First-principles data

At the PBEsol level, Mg2AuGaSe4 in I-42m shows an E_f of -0.75 eV per atom.